formula & symmetry & method & remark & result \\
\hline
As2 Ba1 Co1 Pd1 & I$\bar{4}$m2 & DFT (PBEsol) & not the ground state; doubtful & magnetic moment 1.40 μB/formula unit \\
Au1 Ga3 O6 & P4/mbm & r2SCAN meta-GGA & - & total spin moment 0.00 μB/formula unit \\
potassium pentafluoromanganate(III) & P4/mmm & DFT (PBEsol) & not the ground state & magnetic moment 4.0 μB per formula unit \\
Na3 O7 W2 & I4/mmm & r2SCAN+U & - & total spin moment 0.43 μB per formula unit \\
In1 La1 Ni2 & Pmma & r2SCAN meta-GGA & - & magnetic moment per formula unit 0.00 μB \\
Cs1 Pt2 Te3 & R$\bar{3}$m & r2SCAN+rVV10 & - & total magnetic moment 0.00 μB/formula unit \\
cubic SrRuO3 & Pm-3m & MS2 & not the ground state & total spin moment 2.0 μB/formula unit \\
Ca1 Ga1 Ti1 Zn1 & F$\bar{4}$3m & SCAN+rVV10 & another spin order may be lower & net magnetic moment 1.35 μB per formula unit \\
hafnium tritelluride & P2$_{1}$/m & DFT-LDA & - & net magnetic moment 0.00 μB/formula unit \\
Nb2CoB2 & Cmmm & r2SCAN meta-GGA & - & magnetic moment 0.00 μB per formula unit \\
N3 V4 & I4/mmm & r2SCAN meta-GGA & - & net moment per formula unit 0.00 μB \\
Hf4Ni4Ga2SbAs & I-42m & r2SCAN meta-GGA & - & total magnetic moment 0.00 μB per formula unit \\
O4 V3 & I4$_{1}$/amd & HSE06 hybrid DFT & - & net moment per formula unit 0.00 μB \\
Mo3 Si4 Y2 & P2$_{1}$/c & r2SCAN meta-GGA & - & magnetic moment per formula unit 0.00 μB \\
BaZnSn3 & I4mm & r2SCAN meta-GGA & - & magnetic moment 0.00 μB per formula unit \\
Cr3 Pd12 Ti1 & P4/mmm & r2SCAN meta-GGA & - & net moment 0.00 μB/formula unit \\